With r²SCAN+rVV10 with HSE06 band edges, we obtain for Fm-3m LaSe(100) on Pna21 BeSiN2(010) (remark: this method failed a lab check: a barrier's change between two metals on one substrate) an electron barrier of 3.23 eV and a hole barrier of 3.27 eV. With HSE06, we obtain for interstitial nitrogen (N_i) in a-Sc40O60 (at.%) (mean over sites) (remark: this method failed its lab check; a learned potential made the glass) a transition level above valence band (-2/-3) of 2.66 eV, a transition level below conduction band (-2/-3) of 2.81 eV, a transition level above valence band (+1/-1) of 2.58 eV, a transition level below conduction band (+1/-1) of 2.88 eV, a transition level above valence band (-1/-3) of 3.00 eV and a transition level below conduction band (-1/-3) of 2.47 eV.